monoclinic CaCuBiTe$_3$ (P2$_1$/m, #11) was studied in GGA-PBEsol, where its volume of the conventional unit cell equals 350.4 Å³, its number of formula units Z equals 2 and its volume per atom equals 29.20 Å³.